Computed values

Calculations on titanium vanadium sulfide (Ti3VS8) [#166] with r²SCAN+rVV10 yield an average Bader volume per Ti atom of 8.6 Å³, an average Bader volume per V atom of 8.8 Å³ and an average Bader volume per S atom of 24.8 Å³.

With r²SCAN+U, we obtain for MgFe2O(PO4)2 [#62] an average Bader volume per Mg atom of 5.6 Å³, an average Bader volume per Fe atom of 7.7 Å³, an average Bader volume per P atom of 2.7 Å³ and an average Bader volume per O atom of 14.7 Å³.

With r2SCAN, we obtain for Hf4InC2Se [P-6m2] an average Bader volume per Hf atom of 13.5 Å³, an average Bader volume per In atom of 28.3 Å³, an average Bader volume per C atom of 14.5 Å³ and an average Bader volume per Se atom of 22.6 Å³.

Calculations on Zn7P10 [Fdd2] with r2SCAN yield an average Bader volume per Zn atom of 14.1 Å³ and an average Bader volume per P atom of 20.7 Å³.

With r²SCAN+rVV10, we obtain for ordered BaHf0.5Ti0.5Se3 [#166] an average Bader volume per Ba atom of 28.3 Å³, an average Bader volume per Hf atom of 12.7 Å³, an average Bader volume per Ti atom of 9.4 Å³ and an average Bader volume per Se atom of 31.9 Å³.

With r2SCAN, we obtain for intermetallic CoPd12Sn3 [#123] an average Bader volume per Co atom of 11.3 Å³, an average Bader volume per Pd atom of 16.0 Å³ and an average Bader volume per Sn atom of 15.4 Å³.

With r²SCAN+rVV10, we obtain for iridium vanadium telluride (IrV3Te8) [#12] an average Bader volume per Ir atom of 19.4 Å³, an average Bader volume per V atom of 11.2 Å³ and an average Bader volume per Te atom of 32.4 Å³.

With r2SCAN, we obtain for intermetallic VAu3 [#123] an average Bader volume per V atom of 10.7 Å³ and an average Bader volume per Au atom of 18.9 Å³.